Computed values

According to AMSET (on r²SCAN's bands), SiSe2 (P21/c) has a μn (photodiode) of 50.6 cm²/(V s) and a hole mobility in the photodiode of 11.0 cm²/(V s). According to AMSET (on r²SCAN's bands), strontium aluminum selenide (SrAl2Se4) (Cccm, No. 66) has a μn (photodiode) of 25.0 cm²/(V s) and a hole mobility in the photodiode of 9.5 cm²/(V s). According to AMSET (on r²SCAN's bands), K2UO4 (I4/mmm) has a μn (photodiode) of 0.8 cm²/(V s) and a hole mobility in the photodiode of 3.9 cm²/(V s). According to AMSET (on HSE06's bands), BeCsSbSe3 (P21/c, No. 14) (wavelength: 940, thickness: 600, diameter: 5, bias: 1.2, gap: HSE06, bands: hse06) has a μn (photodiode) of 8.0 cm²/(V s) and a hole mobility in the photodiode of 0.8 cm²/(V s).